DFT results

Q: What does r2SCAN+rVV10 give for triclinic Gd7CoI12 in P1?
A: The band gap pressure coefficient is 0.5 meV/GPa, the calculated dE_g/d ln V is -0.01 eV, the calculated V(∂Eg^dir/∂V) is 1.45 eV, the log-log slope of magnetic moment versus volume is 0.03 and the bulk modulus under hydrostatic loading is 23.8 GPa.